compound & space group & method & result \\
\hline
gallium monobromide (GaBr) & No. 12 & HSE06+D3(BJ) & unit cell volume (Z = 4) 247.1 Å³ \\
hexagonal tungsten silicide & - & PBE & unit cell volume 122.9 Å³; number of atoms in the cell 9 \\
WRu & No. 146 & r2SCAN & unit cell volume (hexagonal axes, 24 atoms) 359.2 Å³; volume per atom 14.97 Å³ \\
Nb2CN & P-6m2 & r2SCAN+rVV10 & unit cell volume 44.52 Å³; number of atoms in the cell 4 \\
Cd$_2$SSe & No. 122 & r2SCAN & unit cell volume 432.8 Å³; number of formula units Z 4 \\
Sr$_2$YSbO$_6$ & No. 225 & PET-OMAD-S (machine-learned potential) & unit cell volume 570.0 Å³; number of formula units Z 4 \\
rock-salt scandium monoarsenide & No. 225 & r2SCAN & unit cell volume (8 atoms) 164.3 Å³ \\
Pt$_3$Ga$_7$ & No. 229 & PET-OMAD-S (machine-learned potential) & unit cell volume (Z = 4) 673.0 Å³ \\
WPtS$_4$ & No. 10 & r2SCAN+rVV10 & unit cell volume (6 atoms) 114.7 Å³ \\
GaAlN$_2$ & No. 156 & r2SCAN+D3(BJ) & unit cell volume 43.19 Å³; number of atoms in the cell 4; volume per atom 10.80 Å³ \\
NH$_4$AlI$_4$ & No. 88 & r2SCAN+rVV10 & unit cell volume (40 atoms) 1028 Å³; volume per atom 25.71 Å³ \\
SrNiRhSn2 & P4/nmm & r2SCAN & unit cell volume 212.6 Å³; number of formula units Z 2 \\